r2SCAN+rVV10 run on SmNaTe2 (space group R-3m, no. 166) finished: unit cell volume (hexagonal axes) = 388.1 Å³, number of atoms in the cell = 12
r2SCAN meta-GGA run on Al3PAsSb (space group C222, no. 21) finished: unit cell volume (24 atoms) = 577.5 Å³, volume per atom = 24.06 Å³
r2SCAN+rVV10 run on LaCuTeSe (space group P21/c) finished: unit cell volume = 395.8 Å³, number of formula units Z = 4
rigid-ion Morse (force field) run on SnSiO4 (space group P321, no. 150) finished: unit cell volume = 242.9 Å³, number of formula units Z = 2
PET-OMat-S (machine-learned potential) run on SnC7 (space group Cm, no. 8) finished: unit cell volume (Z = 2) = 171.3 Å³
HSE06 hybrid DFT run on Zr3BN (space group R-3, no. 148) finished: unit cell volume (hexagonal axes) = 466.3 Å³, number of formula units Z = 6, volume per atom = 15.54 Å³
rev-vdW-DF2 run on Ge6PbTe8 (space group R-3, no. 148) finished: unit cell volume (hexagonal axes, 45 atoms) = 1378 Å³
r2SCAN meta-GGA run on Bi2Sr5O2 (space group P4/mmm, no. 123) finished: unit cell volume = 260.6 Å³, number of atoms in the cell = 9
MACE-MPA-0 (machine-learned potential) run on ZnMg2STe2 (space group P3m1, no. 156) finished: unit cell volume = 179.1 Å³, number of atoms in the cell = 6
HSEsol run on CdZnTe2 (space group Pmc21, no. 26) finished: unit cell volume = 246.5 Å³, number of atoms in the cell = 8, volume per atom = 30.81 Å³
r2SCAN meta-GGA run on Ca2PdP (space group P21/m) finished: unit cell volume = 183.4 Å³, number of formula units Z = 2
SCAN run on orthorhombic SiSe2 (space group Ibam) finished: unit cell volume (Z = 4) = 358.0 Å³, volume per atom = 29.83 Å³
PET-OMat-S (machine-learned potential) run on Ru3MnSc2 (space group P-3m1, no. 164) finished: unit cell volume (6 atoms) = 92.12 Å³
optB88-vdW run on beta-Nb2N finished: unit cell volume (9 atoms) = 122.8 Å³
HSE06+D3 run on chalcopyrite AgFeSe2 (space group I-42d) finished: unit cell volume (Z = 4) = 373.9 Å³, volume per atom = 23.37 Å³
r2SCAN meta-GGA run on MoNaCsCl6 (space group P312, no. 149) finished: unit cell volume (Z = 1) = 308.0 Å³
vdW-DF3-opt1 run on SiC (space group P42/mnm, no. 136) finished: unit cell volume (Z = 4) = 86.97 Å³, volume per atom = 10.87 Å³
DFT (PBEsol) run on Hg6S3SeTe2 (space group Cm) finished: unit cell volume = 693.3 Å³, number of atoms in the cell = 24, volume per atom = 28.89 Å³
DFT-LDA run on Ni4PdCo2Mn (space group Pmmm, no. 47) (remark: doubtful) finished: unit cell volume (8 atoms) = 85.01 Å³, volume per atom = 10.63 Å³
RPBE run on rocksalt ZrN (space group Fm-3m, no. 225) finished: unit cell volume = 98.58 Å³, number of atoms in the cell = 8, volume per atom = 12.32 Å³
r2SCAN+rVV10 run on GaCuICl3 (space group P1, no. 1) finished: unit cell volume (Z = 1) = 163.1 Å³
HISS run on CuPdCa2P2 (space group P-6m2, no. 187) finished: unit cell volume = 115.5 Å³, number of atoms in the cell = 6
PET-MAD-S 1.6 (machine-learned potential) run on Ni5Ge3 (space group C2/c) finished: unit cell volume = 387.4 Å³, number of atoms in the cell = 32
DFT (PBEsol) run on MoVN (space group Imma, no. 74) finished: unit cell volume (12 atoms) = 132.0 Å³